r²SCAN+SOC run on K2SO3 (P-3m1) finished: spin splitting of the valence band = 0.00 meV, valence-band spin-splitting strength α_v = 0.00 eV Å, spin-orbit-induced spin splitting in the conduction band = 0.00 meV, spin-splitting parameter α of the conduction band = 0.00 eV Å
r²SCAN+SOC run on C4H9ClO2S (P21/c) finished: spin splitting of the valence band = 0.00 meV, valence-band spin-splitting strength α_v = 0.00 eV Å, spin-orbit-induced spin splitting in the conduction band = 0.00 meV, spin-splitting parameter α of the conduction band = 0.00 eV Å
r²SCAN+SOC run on In2Te2Se (I41md) finished: spin splitting of the valence band = 0.00 meV, valence-band spin-splitting strength α_v = 0.05 eV Å, spin-orbit-induced spin splitting in the conduction band = 10 meV, spin-splitting parameter α of the conduction band = 0.41 eV Å
r²SCAN+SOC run on Tl3POS3 (P63) finished: spin splitting of the valence band = 4 meV, spin-orbit-induced spin splitting in the conduction band = 20 meV, spin-splitting parameter α of the conduction band = 0.24 eV Å